Computed values

Formula & Space group & System & Method & Result \\
\hline
barium magnesium silicide (BaMgSi) & P2_13 & - & hybrid DFT (HSE06) & theoretical min. direct gap 1.35 eV \\
calcium magnesium thallium fluoride (CaMg5TlF) & P4/nmm & - & r2SCAN+rVV10, from the Fermi surface & average Drude plasma frequency 5.04 eV \\
hafnium tin oxide (Hf7Sn3O20) & Pc & compare: mixture & LDA against the same mixture & energy above the competing phase assemblage in the local-density approximation 34 meV per atom \\
strontium copper germanide (SrCuGe) & P6_3/mmc & - & r2SCAN+rVV10 & ρ_calc 5.38 g cm⁻³; signed distance to the hull of all other phases (positive above) 31 meV per atom; cohesive energy (E_coh) 3.84 eV per atom; density of states at the Fermi level 0.75 per eV per atom \\